Formula, Symmetry, Theory, Heyd–Scuseria–Ernzerhof (HSE06) bulk modulus B [GPa], G_HSE06 [GPa], E (HSE06) [GPa]
MnTiIrO6, P42nm, DFT-HSE06, 265, 111, 293